Calculated properties

compound & space group & theory & result \\
\hline
TiTcRuZn intermetallic & F$\bar{4}$3m & r2SCAN & conventional cell volume 224.8 Å³; number of atoms in the cell 16; volume per atom 14.05 Å³ \\
α-sodium aluminum dioxide & - & PBEsol+D3 & conventional cell volume (hexagonal axes, 12 atoms) 111.7 Å³ \\
Li$_{2}$SnCl$_{6}$ (lithium tin chloride) & P$\bar{3}$1m & r²SCANh & conventional cell volume 193.0 Å³; number of atoms in the cell 9 \\
Ti$_{8}$Al$_{4}$CN$_{3}$ & P$\bar{3}$m1 & r2SCAN & conventional cell volume 212.6 Å³; number of atoms in the cell 16 \\